DFT results

DFT-r2SCAN run on hexagonal CuS finished: crystallographic density D_x = 4.73 g/cm3, atomisation energy per atom = 3.71 eV/atom, density of states at the Fermi level = 0.28 per eV per atom [experiment: density = 4.6 g/cm³ (288 to 298 K), cohesive energy = 668 kJ/mol (heats of formation)]
r2SCAN+rVV10 run on Cu3 P1 Te4 in I-42m, No. 121 finished: crystallographic density D_x = 6.03 g/cm3, energy relative to competing phases = 59 meV atom⁻¹, atomisation energy per atom = 3.26 eV/atom, density of states at the Fermi level = 0.12 per eV per atom
DFT-r2SCAN run on C2 Ta1 Ti2 in C2/m, No. 12 finished: crystallographic density D_x = 8.10 g/cm3, atomisation energy per atom = 7.38 eV/atom, density of states at the Fermi level = 0.287 per eV per atom
r2SCAN+rVV10 run on Cs2 O3 Sn2 in Pmmn, No. 59 finished: crystallographic density D_x = 5.15 g/cm3, energy relative to competing phases = 6 meV atom⁻¹, atomisation energy per atom = 4.06 eV/atom [experiment: Cs2 O3 Sn2 (orthorhombic, Pnma): density = 4.84 g/cm³]